Simulation summary

| Compound | Symmetry | Case | Method | Remark | Result |
|---|---|---|---|---|---|
| Bi4O4Se3 | Amm2 | Mo on Bi's site | the study of a defect (r²SCAN, along one configuration coordinate) | - | width of the defect's emission band at half its height, at 300 K 0.50 eV; defect's Huang-Rhys factor 19.4 |
| AcNpN3 | R-3c | - | r²SCAN shifted to the HSE06 gap | - | calculated onset above band gap 0.46 eV; onset of direct absorption at 10 per μm 2.34 eV; direct absorption at 589 nm 0.41 per μm; efficiency of an ideal solar cell 0.5 μm thick by direct absorption 15.6 % |
| Ti-W-Cr compound TiW₆Cr | P4/mmm, no. 123 | - | DFT-r2SCAN | - | unscreened plasma energy of free electrons 5.96 eV; lowest plasmon 15.84 eV; plasmonic quality −ε1/ε2 at 633 nm 0.06; sunlight absorbed by an opaque piece 37 %; daylight through a 10 nm film 17 %; width of hyperbolic range 0.00 eV |
| SnAg₂BaS₂Se₂ | C2, no. 5 | Te(Se), substituted fraction x = 1/8 | rMS-RPBEl | doubtful: it includes the strain energy of another functional's geometry | substitution energy 0.39 eV |
| CrLiAs₂O₇ | C2, no. 5 | - | r²SCAN+U | - | formation energy -1.83 eV per atom |
| V-Co-Ni compound VCo₂Ni | R-3m, no. 166 | - | r²SCAN + spin-orbit coupling | - | orbital moments (spins along c, Co) 0.040 μB; orbital moments (spins along c, Ni) 0.013 μB; orbital moments (spins along a, Co) 0.040 μB |
| magnesium lead tin sulfide Mg₂Pb₂SnS₅ | R3m, no. 160 | at a pressure of 1 GPa | PET-MAD-S 1.6 (machine-learned potential) | - | lowest optical phonon at the zone centre (negative if imaginary) 37.12 cm⁻¹ |
| 4H-tin disulfide | P6₃mc, no. 186 | v(Sn) | r²SCAN+rVV10 with HSE06 band edges | - | zero phonon line (electron capture at charge +1) 1.17 eV; relaxation energy (electron capture at charge +1) 0.72 eV; mean phonon energy (electron capture at charge +1) 18 meV; lower bound on the Huang Rhys factor (electron capture at charge +1) 39.8; classical barrier to nonradiative capture (electron capture at charge +1) 0.07 eV |
| ZrSeS | P3m1 | - | r²SCAN and r²SCAN+rVV10 | - | static dielectric constant 33.3 |
| TiNbCN | I-4m2 | - | DFT-PBEsol | - | lowest optical phonon at the zone centre (negative if imaginary) 174.8 cm⁻¹ |
| C₂₂H₂₆CdCl₂N₆O₁₂ | P-1, no. 2 | - | DFT-HSE06 | - | calculated least direct gap 3.41 eV; calculated band gap with spin-orbit coupling 3.37 eV |
| copper magnesium tin selenide (Cu₂MgSnSe₄) | P-42m, no. 111 | - | DFT-r2SCAN | - | plasma frequency 0.50 eV; rms Fermi velocity 2.49 ×10⁵ m/s; resistivity times mean free path 599 ×10⁻¹⁶ Ω m²; lowest plasma frequency 0.47 eV; highest plasma frequency 0.52 eV; resistivity times mean free path along best axis 583 ×10⁻¹⁶ Ω m² |